DFT results

W2RhPt (space group Cmmm) by DFT (r2SCAN) → ΔE_hull 56 meV/atom, cohesive energy per atom 6.94 eV atom⁻¹, electronic density of states at the Fermi level N(EF) 0.59 per eV per atom, band-structure Sommerfeld coefficient γ_band 5.56 mJ/(mol K²), density ρ 18.49 g/cm³, formation enthalpy with spin-orbit coupling -0.162 eV atom⁻¹
SrLaPdAu (space group Amm2) by DFT (r2SCAN) → ΔE_hull 43 meV/atom, cohesive energy per atom 4.10 eV atom⁻¹, electronic density of states at the Fermi level N(EF) 0.71 per eV per atom, band-structure Sommerfeld coefficient γ_band 6.68 mJ/(mol K²), density ρ 8.05 g/cm³, formation enthalpy with spin-orbit coupling -0.796 eV atom⁻¹
CuInTiSe3 (space group Cmcm) by DFT (r2SCAN) → ΔE_hull 87 meV/atom, cohesive energy per atom 3.88 eV atom⁻¹, electronic density of states at the Fermi level N(EF) 0.09 per eV per atom, band-structure Sommerfeld coefficient γ_band 1.20 mJ/(mol K²), density ρ 5.93 g/cm³
Ca2IrO4 (space group I41/acd) by DFT (r2SCAN) → ΔE_hull 75 meV/atom, cohesive energy per atom 5.45 eV atom⁻¹, electronic density of states at the Fermi level N(EF) 0.31 per eV per atom, band-structure Sommerfeld coefficient γ_band 5.18 mJ/(mol K²), density ρ 6.33 g/cm³, formation enthalpy with spin-orbit coupling -2.237 eV atom⁻¹
Y4Bi2AsS (space group P2/m) by r²SCAN+rVV10 → ΔE_hull 62 meV/atom, cohesive energy per atom 5.14 eV atom⁻¹, electronic density of states at the Fermi level N(EF) 0.27 per eV per atom, band-structure Sommerfeld coefficient γ_band 5.12 mJ/(mol K²), density ρ 6.84 g/cm³, formation enthalpy with spin-orbit coupling -1.553 eV atom⁻¹
WCo5Pt6 (space group Cmmm) by DFT (r2SCAN) → ΔE_hull 27 meV/atom, cohesive energy per atom 5.63 eV atom⁻¹, electronic density of states at the Fermi level N(EF) 0.52 per eV per atom, band-structure Sommerfeld coefficient γ_band 14.6 mJ/(mol K²), density ρ 16.66 g/cm³, formation enthalpy with spin-orbit coupling -0.149 eV atom⁻¹
LiYPt2Ga2 (space group P-3m1) by DFT (r2SCAN) → ΔE_hull 0.0 meV/atom, cohesive energy per atom 4.78 eV atom⁻¹, electronic density of states at the Fermi level N(EF) 0.41 per eV per atom, band-structure Sommerfeld coefficient γ_band 5.76 mJ/(mol K²), density ρ 9.91 g/cm³, formation enthalpy with spin-orbit coupling -0.972 eV atom⁻¹
Sr2CaLaO4 (space group P2/m) by DFT (r2SCAN) → ΔE_hull 85 meV/atom, cohesive energy per atom 5.61 eV atom⁻¹, electronic density of states at the Fermi level N(EF) 0.21 per eV per atom, band-structure Sommerfeld coefficient γ_band 4.00 mJ/(mol K²), density ρ 5.32 g/cm³